Simulation summary

magnesium rhodium arsenide MgRh₂As [P4/mmm, #123] / r²SCAN / volume of the conventional unit cell: 57.04 Å³ / number of atoms in the cell: 4 / volume per atom: 14.26 Å³
LiLaSnP2 [I-4m2] / r²SCAN / unit cell volume (10 atoms): 216.0 Å³
Ag-Cu compound Ag₂Cu₅ [I4/mmm, #139] / r²SCAN+rVV10 / unit cell volume (14 atoms): 181.1 Å³
Ce-Th-Bi compound CeTh₃Bi₄ [Cmmm, #65] / r²SCAN+rVV10 / volume of the unit cell: 544.2 Å³ / number of formula units Z: 2 / volume per atom: 34.01 Å³
sodium iron oxide Na₃Fe₅O₈ [P-4, #81] / r²SCAN+rVV10 / unit cell volume: 199.8 Å³ / number of formula units Z: 1
Tl2MnSiSe4 [I-42m] / PBEsol (remark: not the ground state) / volume of the conventional unit cell: 402.7 Å³ / number of formula units Z: 2
scandium silver silicide ScAg₂Si₂ [I4/mmm, #139] / r²SCAN / volume of the conventional unit cell: 174.1 Å³ / number of atoms in the cell: 10
C₁₂TeF₁₀ [P2₁, #4] / r²SCAN+rVV10 / cell volume V: 592.0 Å³ / number of formula units Z: 2
BC8 Si / r²SCAN / cell volume: 293.2 Å³ / number of atoms in the cell: 16
potassium telluride K₂Te [Fm-3m, #225] / LDA / cell volume V (12 atoms): 497.2 Å³
gallium arsenide GaAs / PET-OMat-S (machine-learned potential) / volume of the conventional unit cell: 190.6 Å³ / number of atoms in the cell: 8
chalcopyrite CuGaSe₂ / PET-OMAD-S (machine-learned potential) / unit cell volume: 343.7 Å³ / number of formula units Z: 4
hafnium zirconium oxide HfZrO₄ [Cmmm, #65] / PBE / unit-cell volume (12 atoms): 155.5 Å³
SrSnSb2 [R-3m] / r²SCAN+rVV10 / volume of the conventional unit cell (hexagonal axes): 387.2 Å³ / number of formula units Z: 3
Ba₃SiO [Imma, #74] / MACE-MPA-0+D3(BJ) (machine-learned potential) / unit cell volume: 604.1 Å³ / number of formula units Z: 4
Mg2GaSbN4 [I-4] / r²SCAN / volume of the unit cell (Z = 2): 206.2 Å³ / volume per atom: 12.89 Å³
AgCuAlGaTe4 [I-4] / PBE0 / unit-cell volume: 465.6 Å³ / number of formula units Z: 2
titanium oxide TiO [P-62m, #189] / MACE-MPA-0 (machine-learned potential) / volume of the unit cell: 61.83 Å³ / number of atoms in the cell: 6
Hg3As2Cl2 [P-1] / r²SCAN+D3(BJ) / unit cell volume: 200.6 Å³ / number of atoms in the cell: 7 / volume per atom: 28.66 Å³
iridium sulfide IrS₂ [P4₂/mnm, #136] / SCAN / volume of the conventional unit cell: 103.1 Å³ / number of atoms in the cell: 6 / volume per atom: 17.18 Å³
AuSbF₆ [R-3, #148] / PBE0 / conventional cell volume (hexagonal axes, Z = 3): 466.1 Å³ / volume per atom: 19.42 Å³
aluminum iridium oxide AlIrO₄ [I4₁md, #109] / r²SCAN / unit cell volume (24 atoms): 233.8 Å³ / volume per atom: 9.740 Å³
Cu2NiSn [Fm-3m] / HSEsol / unit-cell volume (16 atoms): 211.8 Å³
Mg₂Cd₂Zn₂SO₅ [Cm, #8] / SevenNet-l3i5 (machine-learned potential) / conventional cell volume: 361.8 Å³ / number of atoms in the cell: 24